DFT results

When cubic Au₃Ba₄Ge₂₀ (Pm3̄n, #223) is calculated with r²SCAN+rVV10, the cell volume V (Z = 2) is 1256 Å³.
We ran HSE06 hybrid DFT on trigonal Al₃As₃BSb (P3m1, #156) and found that its cell volume V is 176.9 Å³ and its number of atoms in the cell is 8.
We ran HSE06 hybrid DFT on tetragonal AgCuIn₅ (I4mm, #107) and found that its volume of the unit cell is 311.7 Å³ and its number of formula units Z is 2.
When monoclinic Ge₃Se₈Sn (C2, #5) is calculated with r2SCAN meta-GGA, the cell volume (24 atoms) is 704.0 Å³.
We ran HSE06 hybrid DFT on rhombohedral BeF₆Si (R3̄, #148) and found that its conventional cell volume (hexagonal axes, Z = 3) is 227.3 Å³ and its volume per atom is 9.470 Å³.
When hexagonal Co₃Ge₂SiTa₃ (P6̄, #174) is calculated with SevenNet-0 (machine-learned potential), the volume of the unit cell is 125.8 Å³, the number of formula units Z is 1 and the volume per atom is 13.97 Å³.
We ran DFT (PBEsol) on PtZn8 (I4/mmm) and found that its unit-cell volume (18 atoms) is 248.5 Å³.
We ran r2SCAN meta-GGA on orthorhombic Ca₂GeNb₂Sn (Cmcm, #63) and found that its unit cell volume is 563.1 Å³ and its number of formula units Z is 4.
When rhombohedral Al₃GaO₆ (R32, #155) is calculated with DFT (PBEsol), the volume of the conventional unit cell (hexagonal axes, 60 atoms) is 532.6 Å³.
We ran r²SCAN+U on triclinic CrF₂LiO₈P₂V (P1, #1) and found that its volume of the unit cell is 168.2 Å³ and its number of formula units Z is 1.
When tetragonal Ba₂O₆SnTc (P4/mmm, #123) is calculated with r2SCAN meta-GGA, the cell volume (Z = 1) is 136.4 Å³.
We ran r²SCAN+rVV10 on tetragonal K₂MnSnTe₄ (I4̄2m, #121) and found that its volume of the conventional unit cell (16 atoms) is 531.4 Å³.
When rhombohedral Co₂FP (R3̄m, #166) is calculated with PET-OMAD-S (machine-learned potential), the volume of the unit cell (hexagonal axes) is 119.6 Å³ and the number of atoms in the cell is 12.
When trigonal Cu₂O₄Zn₃ (P3̄m1, #164) is calculated with r2SCAN meta-GGA, the volume of the conventional unit cell (Z = 8) is 886.3 Å³.
When henmilite (B₂Ca₂CuH₁₂O₁₂) (P1̄, #2) is calculated with r²SCAN+U, the volume of the conventional unit cell is 242.7 Å³, the number of formula units Z is 1 and the volume per atom is 8.370 Å³.
When triclinic BiBrCl₅Li₃ (P1, #1) is calculated with r2SCAN meta-GGA, the cell volume (10 atoms) is 230.2 Å³.
We ran r2SCAN meta-GGA on Sr3Sc4O9 (R3) and found that its unit cell volume (hexagonal axes) is 656.6 Å³, its number of atoms in the cell is 48 and its volume per atom is 13.68 Å³.
When tetragonal calcium chromate (I4₁/amd, #141) is calculated with RPBE, the unit cell volume is 358.0 Å³, the number of atoms in the cell is 24 and the volume per atom is 14.92 Å³.
We ran DFT-LDA on Re4S3Se5 (P3m1) and found that its conventional cell volume (12 atoms) is 214.5 Å³.
When MoC (P3m1) is calculated with DFT-LDA, the unit cell volume is 228.9 Å³ and the number of atoms in the cell is 20.
When SrHfNb2O8 (P-3m1) is calculated with DFT (PBEsol), the cell volume (12 atoms) is 201.5 Å³.
When orthorhombic La₂TeTl (Cmcm, #63) is calculated with BEEF-vdW, the conventional cell volume (Z = 4) is 553.0 Å³.
We ran r2SCAN meta-GGA on monoclinic Cu₂Ga₂MgS₅ (Cm, #8) and found that its unit cell volume is 387.5 Å³ and its number of atoms in the cell is 20.
We ran DFT (PBE) on Y6Mn7Al16 (I4/mmm) and found that its volume of the conventional unit cell is 1026 Å³, its number of atoms in the cell is 58 and its volume per atom is 17.69 Å³.